GGA-PBEsol gives Fe1 H6 Sr2 (Fm$\bar{3}$m) a ρ$_{calc}$ of 3.974 g/cm^3, a ⟨d$_{NN}$⟩ of 1.827 Å, a lattice parameter a of 7.346 Å and an average nearest-neighbor distance at the 12-coordinate Sr site of 2.607 Å.

r²SCAN gives Ca2 P4 Ru1 (P2$_{1}$/c) a conduction-band effective mass of 0.37 m_e.

r²SCAN gives a neutral Ag-site vacancy in Ag6 Au1 Sn2 (C2/c) (8f (0.04, 0.13, 0.46), under silver-rich growth conditions) an E$_{form}$ of 0.19 eV.

r²SCAN predicts that a complex of Ge on a lattice site and Mg on a lattice site in cubic diamond (carbon) has a binding energy of the complex for Ge$_{\mathrm{C}}^{0}$ + Mg$_{\mathrm{C}}^{1+}$ -> (Ge$_{\mathrm{C}}$-Mg$_{\mathrm{C}}$)$^{1+}$ (energy released on pairing) of 1.91 eV, a binding energy of the complex for Ge$_{\mathrm{C}}^{0}$ + Mg$_{\mathrm{C}}^{0}$ -> (Ge$_{\mathrm{C}}$-Mg$_{\mathrm{C}}$)$^{0}$ (energy released on pairing) of 2.60 eV, a binding energy of the complex for Ge$_{\mathrm{C}}^{0}$ + Mg$_{\mathrm{C}}^{1-}$ -> (Ge$_{\mathrm{C}}$-Mg$_{\mathrm{C}}$)$^{1-}$ (energy released on pairing) of 0.39 eV and a binding energy of the complex for Ge$_{\mathrm{C}}^{0}$ + Mg$_{\mathrm{C}}^{2-}$ -> (Ge$_{\mathrm{C}}$-Mg$_{\mathrm{C}}$)$^{2-}$ (energy released on pairing) of -1.47 eV.

r²SCAN predicts that O14 P2 Pb3 W1 Zn3 (P321) has a phonon contribution to the Helmholtz free energy (T = 50 K) of 69 meV atom⁻¹, a phonon contribution to the Helmholtz free energy (T = 100 K) of 66 meV atom⁻¹, a phonon contribution to the Helmholtz free energy (T = 200 K) of 52 meV atom⁻¹, a phonon contribution to the Helmholtz free energy (T = 298 K) of 30 meV atom⁻¹, a phonon contribution to the Helmholtz free energy (T = 600 K) of -71 meV atom⁻¹ and a phonon contribution to the Helmholtz free energy (T = 1000 K) of -259 meV atom⁻¹.

r²SCAN gives Mo8 Nb1 (I4/mmm) a G-modulus of 121 GPa, a modulus of elasticity of 313 GPa, a Poisson's ratio of 0.30, a ρ$_{calc}$ of 9.99 g/cm^3, a K of 261 GPa and a universal anisotropy of 0.28.

r²SCAN gives a (110)-oriented Ca2 Hf1 O6 Zr1 surface (P4$_{2}$/n) a surface formation energy of 1.38 J m-2.

r2SCAN+U predicts that chiolite-type Na$_{5}$Cr$_{3}$F$_{14}$ has an elastic constant C$_{46}$ of -0.4 GPa.